Mg2RhZn6 (P-3m1) / DFT (r2SCAN) / λ_dip (reflectance): 520 nm / reflectance at the dip: 62 %
CaFeO3 (Imma) / r2SCAN+U / λ_dip (reflectance): 650 nm / reflectance at the dip: 22 %
hexagonal AcAgHg (P-6m2) / DFT (r2SCAN) / λ_dip (reflectance): 410 nm / reflectance at the dip: 40 %
Y2Fe3Al (P63/mmc) / DFT (r2SCAN) / λ_dip (reflectance): 470 nm / reflectance at the dip: 51 %
Ca2PdIn6 (P-3m1) / DFT (r2SCAN) / λ_dip (reflectance): 450 nm / reflectance at the dip: 56 %
tetragonal Mn2CoSi (I4/mmm) / DFT (r2SCAN) / λ_dip (reflectance): 510 nm / reflectance at the dip: 45 %
orthorhombic Ba6Ag5 (Immm) / DFT (r2SCAN) / λ_dip (reflectance): 610 nm / reflectance at the dip: 19 %
rhombohedral Y4Pd2Zn (R-3m) / DFT (r2SCAN) / λ_dip (reflectance): 400 nm / reflectance at the dip: 24 %